DFT results

## orthorhombic Ba2CaAl2Ge2 in Immm
r2SCAN results
reflectance (450 nm): 45 %
reflectance (550 nm): 44 %
reflectance (633 nm): 46 %
reflectance (650 nm): 45 %

## TiVNi2Si2Ge2 in Fmmm
r2SCAN results
calculated band gap: 0.0 eV

## orthorhombic Ga2Al2As2O9 in Pbam
r2SCAN results
mean Bader basin volume (Ga): 8.5 Å³
mean Bader basin volume (Al): 3.1 Å³
mean Bader basin volume (As): 15.8 Å³
mean Bader basin volume (O): 13.3 Å³

## cubic CeRu4P12 in Im-3, structure relaxed at the r²SCAN level
HLE17 results
calculated band gap: 0.0 eV
experiment: optical gap 0.2 eV (filled skutterudite, optical)

## cubic Na6Bi2SC4O16 in Fd-3
revM06 results
calculated band gap: 0.7 eV

## orthorhombic HfZrNi in Fddd
r2SCAN results
nearest neighbours (Ni–Ni): 2.57 Å
nearest neighbours (Hf–Ni): 2.67 Å
nearest neighbours (Zr–Ni): 2.80 Å

## tetragonal Sc2VNi9 in P4/mmm
r2SCAN results
magnetisation: 0.025 T
spin polarisation at Fermi level: -47 %

## orthorhombic Sc4As2Se3 in Immm
r2SCAN results
shear modulus: 46 GPa
Young's modulus: 113 GPa

## film of ZnTe(100) on CdSnP2(100), fit 3
r2SCAN+rVV10 with dielectric-dependent hybrid r2SCAN band edges results
remark: not checked against measurements
valence offset (film less substrate): 0.39 eV
conduction offset (film less substrate): 1.40 eV

## hexagonal RbCdSb in P63/mmc
r2SCAN+rVV10 results
energy above hull: 13 meV/atom
cohesive energy: 2.15 eV/atom
density: 4.87 g/cm³
formation energy with spin-orbit coupling: -0.495 eV/atom

## tetragonal EuNiPH in P4/nmm
r2SCAN results
formation energy: -0.9 eV per atom

## Y8SiBi3Te4 in R-3m
r2SCAN+rVV10 results
mean Bader charge (Y): 1.69 e
mean Bader charge (Si): -2.26 e
mean Bader charge (Bi): -1.77 e
mean Bader charge (Te): -1.49 e

## monoclinic bismuth pyrotitanate (Bi2Ti2O7) in C2/m, titanium-site vacancy
HSE06 results
remark: further charges may be stable
transition level above valence band (-1/-4): 1.72 eV
transition level below conduction band (-1/-4): 2.13 eV

## orthorhombic BaPbAl4Se4Te4 in C222, with the lattice vectors of BaCaAl4Se4Te4
r2SCAN results
onset of strong absorption (10 per μm): 2.860 eV
reflectance at 589 nm: 24.99 %
refractive index at 589 nm: 2.999
extinction coefficient at 589 nm: 0.000
refractive index at 193 nm: 1.840
extinction coefficient at 193 nm: 2.066

## monoclinic K3DyY2O6 in C2/m
HSE06 results
remark: 4f levels left out
calculated band gap: 5.6 eV

## orthorhombic Na3Sr2EuBiSb2 in Amm2
r2SCAN+rVV10 results
electron mass (along a): 0.095 m_e
electron mass (along c): 0.72 m_e
electron mass (along b): 0.86 m_e

## triclinic C16H19NO3 in P-1
r2SCAN+rVV10 results
energy above hull: 234 meV/atom
cohesive energy: 4.78 eV/atom
density: 1.36 g/cm³

## crystalline ScTiN2 gate on a-Al2O3, interfacial oxygen 2 nm⁻²
r2SCAN results
remark: a learned potential made the glass
work function of the parted electrode: 4.314 eV
unrelaxed work of separation: 3.130 J/m²

## Ba4Ru3O10 in I4/mmm
r2SCAN results
states at the Fermi level: 0.19 per eV per atom

## LaMnAgGe2 in I-4m2
r2SCAN results
bulk modulus: 85 GPa

## cubic magnesium oxide (MgO) in Fm-3m, boron-gallium pair (B_Mg–Ga_Mg)
r2SCAN results
transition level above valence band (+2/0): 4.25 eV

## film of trigonal SiO2(10-10) on MgB9N(0001)
r2SCAN+rVV10 with HSE06 band edges results
valence offset (film less substrate): -3.68 eV
conduction offset (film less substrate): 1.83 eV

## Ti2Co in I4/mmm
r2SCAN results
lattice constant a: 3.004 Å
lattice constant c: 9.605 Å
density: 5.926 g/cm³
mean distance to the nearest neighbour: 2.593 Å

## rhombohedral GaAl(BO3)2 in R-3
r2SCAN shifted to the HSE06 gap results
refractive index at 589 nm (across c): 1.79
refractive index at 589 nm (along c): 1.72